Calculated properties

Task: estimate the r2SCAN result for MnYbSi (space group Pnma).
Answer: conventional cell volume (12 atoms) 229.4 Å³ and volume per atom 19.12 Å³

Task: estimate the MACE-MPA-0 (machine-learned potential) result for cubic Ti$_2$CuS$_4$.
Answer: volume of the unit cell 1012 Å³, number of formula units Z 8 and volume per atom 18.07 Å³

Task: estimate the r²SCAN+rVV10 result for InY$_3$Se$_6$ (space group Cmc2$_1$).
Answer: cell volume (Z = 4) 1064 Å³

Task: estimate the r2SCAN result for BaMn3Co8Sn5 (space group P4/mmm).
Answer: unit cell volume (Z = 1) 275.6 Å³

Task: estimate the r2SCAN result for Al$_2$Ga$_3$Y$_3$O$_{12}$ garnet.
Answer: unit cell volume 1797 Å³, number of atoms in the cell 160 and volume per atom 11.23 Å³

Q: What does r2SCAN give for CoMnO$_4$H$_2$ (space group Pm)?
A: The volume of the conventional unit cell is 70.00 Å³ and the number of formula units Z is 1.

Task: estimate the r2SCAN result for GaGeCN (space group R3m).
Answer: unit cell volume (hexagonal axes, Z = 3) 139.9 Å³

Q: What does r2SCAN give for PtCo (space group R-3m)?
A: The unit cell volume (hexagonal axes, 12 atoms) is 160.4 Å³ and the volume per atom is 13.37 Å³.